DFT results

compound; space group; system; functional; remark; result
ScWSi; Pnma, no. 62; -; r²SCAN; -; "L* value 76; redness (a*) 0.00; colour coordinate b* 2; colour coordinate C* (CIELAB) 2"
TiTaNbRu₃; P3m1, no. 156; -; r²SCAN; -; "unit-cell parameter a 4.423 angstrom; length of lattice vector c 5.423 angstrom; volumetric mass density 11.29 g/cm^3; mean nearest-neighbor separation 2.677 angstrom"
ScTiMn₄; F4̄3m, no. 216; spin arrangement: tetrahedral; WC; -; "N(E) within ~0.2 eV of E_F 1.487 states/eV per atom; largest local spin magnetic moment μ_spin 0.005 μ_B"
tetragonal double perovskite Sr₂CaWO₆; -; strontium on the calcium site; r²SCAN with HSE06 band edges; The perfect crystal gains by a distortion that a defect or a carrier set off in another calculation, so it is probably unstable at 0 K, and these numbers are for the undistorted form; "zero-phonon line for electron capture in charge state +1 3.28 eV; reorganization energy for electron capture by the q = +1 defect 1.41 eV; ⟨ħω⟩ (e⁻ capture, initial q = +1) 49 meV; classical electron capture barrier ΔE_b (initial charge +1) 0.61 eV; emission peak energy for radiative electron capture in charge state +1 1.86 eV; emission linewidth at 300 K for electron capture by the +1 charge state 0.72 eV"